DFT results

compound & space group & system & theory & remark & result \\
\hline
kesterite BeCu$_2$SnS$_4$ & - & - & DFT (r2SCAN) & - & highest zone-centre vibration of the computed cell 504.1 cm⁻¹ \\
Nb$_2$V$_3$Rh & No. 194 & - & DFT (r2SCAN) & - & mean interband ε2 from 800 to 2500 nm 53 \\
Sc$_2$MgO & No. 194 & spin-orbit: if heavy & DFT (r2SCAN) & - & phonon-limited resistivity at 300 K along the best direction 19.57 μΩ cm; ratio of the highest to the lowest resistivity by direction 5.82; phonon-limited resistivity at 77 K by Ziman's formula in r2SCAN, with any correction for spin-orbit coupling 2.61 μΩ cm; rise of the phonon-limited resistivity with temperature at 300 K in r2SCAN, with any correction for spin-orbit coupling 0.399 % per K; Drude lifetime of the electrons at 300 K in r2SCAN, with any correction for spin-orbit coupling 14.3 fs; plasma energy in r2SCAN, with any correction for spin-orbit coupling 3.55 eV \\
Zr6MnAg & I4/mmm & - & DFT (r2SCAN) & - & plasma frequency 3.10 eV; rms Fermi velocity 2.91 ×10⁵ m/s; resistivity times mean free path 16.1 ×10⁻¹⁶ Ω m²; lowest plasma frequency 2.50 eV; highest plasma frequency 3.37 eV; resistivity times mean free path along best axis 13.5 ×10⁻¹⁶ Ω m² \\
Al3Ga4N4As3 & Imm2 & on the lattice of Al3Ga4N4P3 & DFT-PBEsol & - & density of states within about 0.4 eV of the Fermi level 0.110 states/eV per atom \\
Sc$_4$Te$_5$Se & No. 12 & - & DFT (r2SCAN) & - & shear modulus 24 GPa; Young's modulus 60 GPa \\
MoIrCo & P21/m & - & DFT-PBEsol & without LO-TO splitting & highest zone-center phonon frequency 272 cm-1 \\
MgAgAu2Zn & P21/m & - & DFT (r2SCAN) & - & states at Fermi level with spin-orbit coupling 0.24 per eV per atom \\
TeO$_2$ in bilayer form & - & - & r2SCAN+rVV10 & - & work of separation 0.436 J/m²; shear stiffness 37.0 GPa/nm; gap between the layers' outermost nuclei 2.08 Å \\
wurtzite ZnO & P63mc & F on O's site next to Li on Zn's site & hybrid DFT (HSE06) & Li_Zn probably holds its hole too weakly here & binding energy (positive if they attract) (F_O(+1) + Li_Zn(-1) → F_O–Li_Zn(0)) 0.90 eV \\
AgBiGeTe$_3$ & No. 44 & - & r2SCAN+rVV10 & - & colour CIELAB (L*) 90; colour CIELAB (a*) -1; colour CIELAB (b*) 0.00; colour CIELAB (C*) 1 \\
Hf$_3$Sb & No. 82 & - & DFT (r2SCAN) & - & field gradient Vzz (Sb) 6.33 ×10²¹ V/m²; field gradient's asymmetry (Sb) 0.14; quadrupole coupling size (Sb) 83.2 MHz; highest NQR line (Sb) 24.8 MHz \\
MgCdSe2 & P3m1 & - & r2SCAN+rVV10 & - & formation energy -1.0 eV/atom \\
BaPr$_2$ZnO$_5$ & No. 140 & - & DFT (r2SCAN) & - & strongest infrared line 180 cm-1; strongest infrared line's intensity 1624 km/mol; total infrared intensity 7060 km/mol; highest polar longitudinal frequency 650 cm-1 \\
KMnGa$_2$(PO$_4$)$_3$·2H$_2$O & No. 15 & - & r2SCAN+U & - & Curie Weiss temperature -0.15 K \\
YAgTe2 & P3m1 & - & hybrid DFT (HSE06) & - & computed least direct gap 2.41 eV; computed band gap with spin-orbit coupling 1.43 eV; computed least direct gap with spin-orbit coupling 2.22 eV \\